Simulation summary

Task: estimate the r2SCAN result for Mn4Al13Si4 (F-43m).
Answer: states at the Fermi level per eV per atom of its element (Mn 3d) 0.60, states at the Fermi level per eV per atom of its element (Al 3p) 0.11 and states at the Fermi level per eV per atom of its element (Si 3p) 0.093

Q: What does HSE06 give for YRe2Ga2C (P4/mmm) (at the lattice parameters of YMn2Ga2C)?
A: The density of states within about 0.2 eV of the Fermi level is 0.359 states/eV per atom.

Task: estimate the r2SCAN result for AlTi4N2S (P-6m2).
Answer: electrons per atom (filled shells, Al 3p) 2.3, band centre from the Fermi level (filled shells, Al 3p) -2.89 eV, electrons per atom (filled shells, Ti 3d) 2.7, band centre from the Fermi level (filled shells, Ti 3d) -2.94 eV, electrons per atom (filled shells, N 2p) 4.1 and band centre from the Fermi level (filled shells, N 2p) -5.70 eV

Q: What does PET-OMAD-S (machine-learned potential) give for Mo2Al2C (P63/mmc)?
A: The formation energy is -0.17 eV/atom.

Q: What does r2SCAN give for Ca8In2Bi (C2/m) (remark: metallic, and in good metals electrons carry most of the heat)?
A: The bulk over shear modulus is 1.81, the longitudinal sound speed is 3.59 km/s, the transverse sound speed is 2.02 km/s, the mean sound speed is 2.25 km/s, the Debye temperature is 207 K and the minimum lattice thermal conductivity is 0.40 W/(m K).

Task: estimate the r2SCAN+rVV10 result for a hexagonal CuAlO2(11-20)/HfO2(011) [Pbca] stack.
Answer: work of separation 2.03 J/m², shortest distance across 1.77 Å and interface dipole -0.32 eV

Task: estimate the r2SCAN with the coupling to phonons result for HoCoGe3 (Cmmm).
Answer: Sommerfeld coefficient γ in r2SCAN 10.05 mJ/(mol K²)

Task: estimate the r2SCAN result for In2Ga3 (R-3m).
Answer: resistivity times mean free path along worst axis 10.5 ×10⁻¹⁶ Ω m²

Q: What does r2SCAN give for Cu4AgZn5 (P4/mmm)?
A: The unscreened plasma energy of free electrons is 9.06 eV, the least unscreened plasma energy over polarisations is 8.29 eV, the lowest plasmon is 12.70 eV, the plasmonic quality −ε1/ε2 at 633 nm is 9.9, the sunlight absorbed by an opaque piece is 17 % and the daylight through a 10 nm film is 65 %.

Task: estimate the r2SCAN shifted to the HSE06 gap result for U3O8(OH)2 (P-1).
Answer: refractive index at long wavelengths 1.96, electronic permittivity 3.83, refractive index at 589 nm 2.01, birefringence at long wavelengths 0.086, birefringence at 589 nm 0.089 and Abbe number 25

Q: What does r2SCAN+rVV10 give for NpCl4 (C2/m)?
A: The electron mass within layers is 6.5 m_e, the electron density of states mass is 5.8 m_e, the effective density of conduction states at 300 K is 3.5e+20 per cm³, the distance to the next conduction band of its spin is 0.04 eV, the distance to the conduction bottom of the other spin is 0.88 eV and the hole mass is 6.6 m_e.

Q: What does PBEsol give for FePd5 (Cmmm)?
A: The phonon-limited resistivity at 300 K is 5.2 μΩ cm.

Task: estimate the r2SCAN+rVV10 result for Bi3AmS6 (P21/m).
Answer: magnetisation 0.28 T and spin polarisation at Fermi level 100 %

Q: What does r2SCAN give for Ni2IrZnB (P4/mmm)?
A: The states at the Fermi level is 0.13 per eV per atom.

Q: What does r2SCAN+rVV10 give for Y2NpO6 (Immm) (remark: the magnetic order is undecided)?
A: The largest atomic moment is 1.07 μB, the magnetisation is 0.10 T and the lead of parallel spins over the best other order is 0.0 meV per magnetic atom.

Task: estimate the r2SCAN + SOC result for SrSbO2Br (Cmcm).
Answer: valence spin splitting 0.00 meV, valence spin splitting coefficient α 0.00 eV Å, conduction spin splitting 0.00 meV and conduction spin splitting coefficient α 0.00 eV Å

Task: estimate the r2SCAN result for NbRuAs (F-43m).
Answer: formation energy -0.61 eV/atom

Q: What does r2SCAN give for the (1 1 2) surface plane of NaLi3(NH2)4 (I-4) (LiH-terminated, with LiH and NH2 beneath, from the bulk band edges)?
A: The surface ionization energy is 4.52 eV.

Task: estimate the r2SCAN result for Na3TlLa4Se8 (R-3m).
Answer: net magnetic moment 0.00 μB/atom

Task: estimate the r2SCAN result for Nb6CoGa2 (P-62m).
Answer: absorption of a small sphere in water (400 to 700 nm) 12 μm²/μm³ and absorption of a small sphere in water (700 to 1350 nm) 3.8 μm²/μm³

Q: What does r2SCAN give for SrPb2O2Se (P21/m)?
A: The mean electron effective mass is 0.55 m_e.

Task: estimate the r2SCAN+rVV10 result for Ge–Si–Te–Se glass (31 at.% Ge, 22 at.% Si, 30 at.% Te and 17 at.% Se) (remark: a learned potential made the glass; this method failed its lab check; its conductivities tend to be low).
Answer: Allen-Feldman thermal conductivity (100 K) 0.140 W/(m K), Allen-Feldman thermal conductivity (150 K) 0.150 W/(m K), Allen-Feldman thermal conductivity (200 K) 0.154 W/(m K), Allen-Feldman thermal conductivity (250 K) 0.156 W/(m K), Allen-Feldman thermal conductivity (400 K) 0.158 W/(m K) and Allen-Feldman thermal conductivity (500 K) 0.159 W/(m K)

Q: What does r2SCAN give for Sc2Mg3Ga3 (Pm)?
A: The mean Bader charge (Sc) is 1.31 e, the mean Bader charge (Mg) is 1.28 e and the mean Bader charge (Ga) is -2.15 e.

Q: What does PBEsol give for Ti3MoSe6 (R-3)?
A: The formation energy is -1.01 eV/atom.